{"formula": "wurtzite ZnSe", "sg": "P63mc", "xc": "PBEsol", "hole mass (harmonic mean over directions) [m_e]": 0.258, "shear modulus (Hill average) [GPa]": 27.96, "Young's modulus (Hill average) [GPa]": 73.41, "elastic constant C11 [GPa]": 105.0, "elastic constant C12 [GPa]": 50.36, "measured": "ZnSe (F-43m): shear modulus 29.1 GPa, Young's modulus 70 GPa (CVD material); ZnSe (zincblende, F-43m): hole mass 0.6 m_e (300 K)"}
{"formula": "Cs₄HgTe₂I₂", "sg": "I4/mmm, no. 139", "xc": "r2SCAN+rVV10", "density [g/cm³]": 4.85, "energy above competing phases [meV/atom]": 65, "cohesive energy [eV/atom]": 2.57}